At the SOGGA level, ZnVO3 in Cmcm shows a conventional cell volume (Z = 4) of 276.7 Å³.
At the PBE level, KNbO$_{3}$ in Pm$\bar{3}$m shows a conventional cell volume (Z = 1) of 64.90 Å³.
According to PET-OMAD-S+D3(BJ) (machine-learned potential), MgCdSe$_{2}$ in P$\bar{4}$m2 has a conventional cell volume of 210.1 Å³ and a number of formula units Z of 2.
At the PBE level, V$_{2}$InB$_{2}$ in Cmmm shows a conventional cell volume (10 atoms) of 116.9 Å³.